Computed values

r²SCAN predicts that paramontroseite O₂V (Pnma, #62) has an E above hull of 68 meV atom⁻¹, a cohesion energy of 6.02 eV/atom, a DOS(EF) of 0.41 per eV per atom, a bare electronic specific heat coefficient γ of 2.91 mJ/(mol K²) and a volumetric mass density of 4.35 g/cc. In the lab, it shows a density of 4 g/cm³ (paramontroseite, orthorhombic). In the lab, O2V (monoclinic, P21/c) shows a cohesive energy of 5.9241 eV per atom (0 K). PBEsol+DMFT predicts that Pt₂RhTi₃ (P4/mmm, #123) has a Sommerfeld parameter γ of 20.502 mJ/(mol K²). a learned potential, harmonic, at constant volume, without any electrons' part, on a structure that the potential relaxed and DFT didn't predicts that I₃Ir₂La₄ (P3̄m1, #164) has a harmonic vibrational heat capacity at T = 298 K using a machine-learning force field (MLFF) of 220.5 J/(mol K). PBEsol+DMFT predicts that fluorite-type CoSi2 (Fm-3m) has a Sommerfeld parameter γ of 2.550 mJ/(mol K²). Experiment gives CoSi2 (Fm-3m) a Sommerfeld coefficient of 3.69 mJ/(mol K²) (low-temperature specific heat). r²SCAN gives Ba2Au4Ga3Al (P-4m2) an E above hull of 31 meV atom⁻¹, a cohesion energy of 3.61 eV/atom, a DOS(EF) of 0.52 per eV per atom, a bare electronic specific heat coefficient γ of 12.2 mJ/(mol K²), a volumetric mass density of 9.46 g/cc and an energy of formation including the spin-orbit interaction of -0.645 eV/atom. r²SCAN gives CdCu₂S₃SeSn (Cm, #8) a vibrational entropy at 50 K of 42.4 J/(mol K), a vibrational entropy at 100 K of 108.8 J/(mol K), a vibrational entropy at 200 K of 212.0 J/(mol K), a vibrational entropy at 298 K of 284.0 J/(mol K), a vibrational entropy at 600 K of 418.4 J/(mol K) and a vibrational entropy at 1000 K of 519.2 J/(mol K). GGA-PBEsol gives ZrRu2Ge (P4/mmm) (remark: doubtful: the result may have an error that comes from the set-up or the analysis) a constant-pressure heat capacity at room temperature of 94.92 J/(mol K) and a 298.15 K entropy of 123.64 J/(mol K). GGA-PBEsol predicts that orthorhombic InS (Pnnm) has a lowest zone-center optical phonon frequency (negative if imaginary) of 41.52 cm⁻¹, an average linear thermal expansion coefficient at room temperature of 3.309 ×10⁻⁶ K⁻¹, a Grüneisen coefficient at a temperature of 300 K of 0.148, a constant-pressure heat capacity at room temperature of 46.56 J/(mol K) and a 298.15 K entropy of 71.12 J/(mol K). In experiments on it, the heat capacity is 48.1 J/(mol K) (298 K) and the standard entropy is 67 J/(mol K) (298.15 K). r²SCAN gives Au₂BaGa (Pmmn, #59) an E above hull of 88 meV atom⁻¹, a cohesion energy of 3.54 eV/atom, a DOS(EF) of 0.44 per eV per atom, a bare electronic specific heat coefficient γ of 4.16 mJ/(mol K²), a volumetric mass density of 9.71 g/cc and an energy of formation including the spin-orbit interaction of -0.612 eV/atom. r²SCAN gives Al₃NiY (Pnma, #62) an E above hull of 0.0 meV atom⁻¹, a cohesion energy of 4.54 eV/atom, a DOS(EF) of 0.37 per eV per atom, a bare electronic specific heat coefficient γ of 4.35 mJ/(mol K²) and a volumetric mass density of 4.38 g/cc. r²SCAN predicts that Ag₂Au₂Mg₂ScZr (P4̄m2, #115) has an E above hull of 3 meV atom⁻¹, a cohesion energy of 3.69 eV/atom, a DOS(EF) of 0.60 per eV per atom, a bare electronic specific heat coefficient γ of 11.28 mJ/(mol K²), a volumetric mass density of 8.84 g/cc and an energy of formation including the spin-orbit interaction of -0.490 eV/atom. r²SCAN predicts that Co₃La₄RuSi₄ (P4̄m2, #115) has an E above hull of 6 meV atom⁻¹, a cohesion energy of 5.26 eV/atom, a DOS(EF) of 0.36 per eV per atom, a bare electronic specific heat coefficient γ of 10.1 mJ/(mol K²) and a volumetric mass density of 6.38 g/cc.